Simulation summary

Compound	Symmetry	Method	S_vib at 50 K [J/(mol K)]	S_vib at 100 K [J/(mol K)]	S_vib at 200 K [J/(mol K)]	S_vib at 298 K [J/(mol K)]	S_vib at 600 K [J/(mol K)]	S_vib at 1000 K [J/(mol K)]
NiGaF₆	R3̄	r2SCAN+U	8.0	37.6	108.0	168.0	292.8	391.2
Ca₆N₂Te₃	R3̄c	r2SCAN+rVV10	36	118	253	349	531	669